Computed values

We ran r²SCAN on Ni$_{9}$ZnSn$_{2}$ (P4/mmm, tetragonal) and found that its fractional change in magnetic moment per fractional change in volume is 1.41 and its bulk modulus −V(∂P/∂V) is 187 GPa.

We ran r2SCAN+rVV10 on Y$_{3}$CoBi (P2$_{1}$/m, monoclinic) and found that its fractional change in magnetic moment per fractional change in volume is 1.83 and its bulk modulus −V(∂P/∂V) is 63.6 GPa.

When Cu4MnSi2S7 (C2) is calculated with r²SCAN, the fractional change in magnetic moment per fractional change in volume is 0.06 and the bulk modulus −V(∂P/∂V) is 84.9 GPa.

When V$_{5}$Co (Cmmm, orthorhombic) is calculated with r²SCAN, the fractional change in magnetic moment per fractional change in volume is 5.55 and the bulk modulus −V(∂P/∂V) is 188 GPa.

When V5Ge2Si (I4/mcm) is calculated with r²SCAN, the fractional change in magnetic moment per fractional change in volume is 11.5 and the bulk modulus −V(∂P/∂V) is 151 GPa.

We ran r²SCAN on LaHf2Sn (Cmcm) and found that its fractional change in magnetic moment per fractional change in volume is -0.26 and its bulk modulus −V(∂P/∂V) is 74.2 GPa.

We ran r²SCAN on VPd5Zn (P4/mmm) and found that its fractional change in magnetic moment per fractional change in volume is 2.61 and its bulk modulus −V(∂P/∂V) is 150 GPa.

When FeRhAs4 (P2/m) is calculated with r²SCAN, the fractional change in magnetic moment per fractional change in volume is 3.13 and the bulk modulus −V(∂P/∂V) is 128 GPa.